Computed values

r2SCAN gives a (001) slab of ordered Ge0.25Si0.75 [P-4m2] (Ge termination above Si, from the bulk band edges) a surface ionisation energy of 4.93 eV.
r2SCAN gives the nickel cobalt chromium sulfide NiCo3Cr8S16 [R3m] a hull distance of 5 meV atom⁻¹, an atomization energy per atom of 4.28 eV atom⁻¹ and a volumetric mass density of 3.99 g/cm^3.